Calculated properties

Compound & Space group & Method & Result \\
\hline
Sn8Ge4Pb3Si & Pm & PBEsol & unit cell volume 508.0 Å³; number of formula units Z 1 \\
monoclinic indium monoselenide & - & r2SCAN+D3(BJ) & cell volume 214.9 Å³; number of atoms in the cell 8 \\
Ga2Si2O7 & P-1 & r2SCAN & cell volume 121.0 Å³; number of atoms in the cell 11; volume per atom 11.00 Å³ \\
rhombohedral perovskite lanthanum aluminum oxide & - & RPBE & conventional cell volume (hexagonal axes, Z = 6) 343.2 Å³; volume per atom 11.44 Å³ \\
InAlTe3 & P61 & r2SCAN & unit cell volume (30 atoms) 1041 Å³ \\
Hf2AlGa5 & Cmmm & MACE-MPA-0 (machine-learned potential) & cell volume V 271.3 Å³; number of formula units Z 2 \\
Zr2N2BrI & Pmm2 & PET-OMAD-S+D3(BJ) (machine-learned potential) & unit-cell volume 127.6 Å³; number of formula units Z 1 \\
LuBiO4 & P4/nbm & B3LYP & conventional cell volume (12 atoms) 156.5 Å³; volume per atom 13.04 Å³ \\